Y4La [I4/m, no. 87] by DFT (r2SCAN) → L* 80, colour parameter a* -2, b* coordinate in CIELAB colour space 3, metric chroma C*ab 3
Bi3Ni3TaMg2 [Cc, no. 9] by r2SCAN shifted to the HSE06 gap → long-wavelength refractive index 5.28, electronic part of the relative permittivity (εel) 27.9, RI at 589 nm 4.33, Δn (long-wavelength limit) 0.106, birefringence value (Δn) at λ = 589 nm 0.249, threshold energy for direct absorption of 1 per micrometer 0.60 eV
CoFeGe4 [Cmmm, no. 65] by DFT (r2SCAN) → ħω_p 2.73 eV, root mean square (RMS) electron velocity on the Fermi surface 4.82 ×10⁵ m/s, product of resistivity and mean free path 33.2 ×10⁻¹⁶ Ω m², minimum unscreened plasma frequency 2.14 eV, ωp,max 3.61 eV, resistivity × MFP along the best axis 21.7 ×10⁻¹⁶ Ω m²
IrMo2Ti [F-43m, no. 216] by DFT (PBEsol) → lowest optical-branch frequency at the BZ center (negative for an imaginary mode) 128.1 cm-1, EPC constant λ 0.754, electron mean free path at room temperature 2.470 nm
Pb5S2I6 [C2/m] by DFT (r2SCAN) → ΔHf -0.7 eV atom⁻¹
Y4N3 [R-3m, no. 166] by DFT (r2SCAN) → electrical resistivity of a square nanowire 8 nm wide at room temperature (r2SCAN, with any SOC correction) 42.8 μΩ-cm, electron Drude lifetime τD at room temperature from r2SCAN, with spin–orbit correction if any 20.3 fs, r2SCAN Ziman electron-phonon resistivity at 77 K, SOC-corrected where applicable 2.29 μΩ-cm, Drude plasma frequency calculated with r2SCAN 2.84 eV, (1/ρ)(dρ/dT) of the phonon-limited resistivity at room temperature in r2SCAN with any SOC correction 0.436 % per K, r2SCAN electrical resistivity anisotropy ratio (max/min, including any SOC correction) 6.00
BaPdZn11 [C2/m] by DFT (r2SCAN) → width of the hyperbolic frequency range 0.00 eV, avg. Im ε_inter for λ from 800 to 2500 nm 52
TlRb2KCl6 [R-3, no. 148] by SG4 → lowest optical-branch frequency at the BZ center (negative for an imaginary mode) 45.49 cm-1, mean electronic dielectric constant ε∞ 2.730, static refractive index n(0) averaged over directions 1.652, optical anisotropy Δn (ne − no) 0.030
KMgInAs2 [C2/m] by r2SCAN+rVV10 → electric field gradient (EFG) Vzz at potassium nuclei -1.89 ×10²¹ V/m², ηQ(K) 0.28, modulus of the potassium nuclear quadrupole coupling e²Qq/h 2.76 MHz, highest nuclear quadrupole resonance frequency of potassium 1.40 MHz, electric field gradient (EFG) Vzz at magnesium nuclei 0.85 ×10²¹ V/m², ηQ(Mg) 0.61
rhombohedral lanthanum aluminium oxide [R-3c, no. 167], nearest-neighbor V_O–V_O pair by DFT (r2SCAN) → relative energy of the most stable configuration found at 3.57 Å separation (q = +4, closest pair set to zero) 0.06 eV, relative energy of the most stable configuration found at 4.03 Å separation (q = +4, closest pair set to zero) 0.07 eV, relative energy of the most stable configuration found at 4.56 Å separation (q = +4, closest pair set to zero) 0.15 eV, relative energy of the most stable configuration found at 4.74 Å separation (q = +4, closest pair set to zero) 0.15 eV, relative energy of the most stable configuration found at 4.93 Å separation (q = +4, closest pair set to zero) 0.14 eV, relative energy of the most stable configuration found at 5.36 Å separation (q = +4, closest pair set to zero) 0.17 eV
Mo3TiS5Se3 [Cm, no. 8] by rVV10 → DOS within ~0.4 eV of EF 0.352 states/eV per atom
calcite-type vanadium(III) borate [R-3c, no. 167] by revTPSS → ΔHf -2.4 eV atom⁻¹
CsTeCl6 [R-3m] by r2SCAN+rVV10 → ΔHf -1.1 eV atom⁻¹
Pd2Rh2Ce2LaSi4 [Immm, no. 71] by DFT (r2SCAN) → ΔHf -1.1 eV atom⁻¹
MnSnB2O6 (01-12) [R-3, no. 148], terminated by a half-occupied layer of B2O2 over 2 O, from the bulk band edges by hybrid DFT (HSE06) → surface ionisation energy 7.8 eV
orthorhombic barium metatitanate, +5.4% shear, axes [001] and [010] by DFT (r2SCAN) (remark: doubtful) → harmonic mean of the directional hole effective masses 1.259 m0
Hf2La2O5Se2 [I4/mmm, no. 139], T = 600 K by DFT (r2SCAN) → cutoff frequency for 50% of the phonon heat transport 61 cm-1, cutoff frequency for 90% of the phonon heat transport 273 cm-1
Nb2Li8O9 [P-1, no. 2], point defect H_i by hybrid DFT (HSE06) → transition level (-1/+1) above Ev 3.52 eV, transition level (-1/+1) below Ec 1.42 eV
aluminum(III) oxide, migration of the Cl_O–V_O pair, θ-phase, q=+3 by RPA+ on r2SCAN's orbitals (remark: this method missed its lab check) → [0 1 0] migration barrier 2.43 eV
RhPt2ZnO6 [Cmmm, no. 65] by DFT (r2SCAN) (remark: has imaginary modes) → wavenumber of the most imaginary phonon mode -152 cm-1
Na2CO3 [C2/m], holes by r2SCAN + spin-orbit coupling → thermopower at room temperature for a doping level of 1e+18 cm⁻³ 691 uV/K, thermopower at room temperature for a doping level of 1e+19 cm⁻³ 493 uV/K, thermopower at room temperature for a doping level of 1e+20 cm⁻³ 297 uV/K, thermopower at room temperature for a doping level of 1e+21 cm⁻³ 121 uV/K
Ag2SiTe3 [Cc, no. 9] by r2SCAN+rVV10 and r2SCAN (remark: signs depend on the cell's orientation) → piezoelectric constant e31 0.14 C/m2, piezoelectric constant e32 -0.01 C/m2, piezoelectric constant e33 0.01 C/m2, piezoelectric constant e35 -0.07 C/m2
Al0.45Si0.28Sr0.27O1.505 glass by r2SCAN+rVV10 (remark: a learned potential made the glass) → high-frequency dielectric constant ε∞ 2.62, static dielectric constant κ 8.10
In2MnCuTe4 [I-42m, no. 121] by r2SCAN + spin-orbit coupling → orbital contribution to the Te magnetic moment with spins oriented along the c axis 0.002 Bohr magnetons, Te orbital moment for magnetization along the a axis 0.000 Bohr magnetons
Ba2SeS (10-14) [R-3m, no. 166], terminated by Ba2SeS over Ba2SeS, from the bulk band edges by hybrid DFT (HSE06) → E_vac − E_CBM 2.0 eV
PuAg2Na2Se4 [C2/m, no. 12] by DFT (r2SCAN) → electric field gradient (EFG) Vzz at sodium nuclei 0.59 ×10²¹ V/m², ηQ(Na) 0.32, modulus of the sodium nuclear quadrupole coupling e²Qq/h 1.49 MHz, highest nuclear quadrupole resonance frequency of sodium 0.758 MHz, electric field gradient (EFG) Vzz at silver nuclei 1.15 ×10²¹ V/m², ηQ(Ag) 0.66
Bi4Mg2Ba3 [C2/m, no. 12] by r2SCAN+rVV10 → ΔHf -0.9 eV atom⁻¹
InAgGeTe4 [I-4, no. 82], T = 300 K by r2SCAN+rVV10 → median mean free path of heat-carrying phonons 52 nm, median phonon group velocity (heat-carrying modes) 1.5 km/s, median lifetime of the phonons responsible for heat conduction 32 ps
HfMgK2S4 [I-42m, no. 121] by hybrid DFT (HSE06) → calculated electronic band gap 3.9 eV
Cd3Gd (0001) [P6_3/mmc, no. 194], 7.4 Å thick film by DFT (r2SCAN) → work function 3.7 eV
Lu2PtO2 [I4/mmm], on the lattice of La2PtO2 by DFT (r2SCAN) → ⟨dNN⟩ 2.503 Å, average nearest-neighbor distance at the 4-coordinate Lu site 2.251 Å
NpLiRbSe3 [P2_1/m, no. 11] by hybrid DFT (HSE06) → calculated direct gap Eg^dir 2.13 eV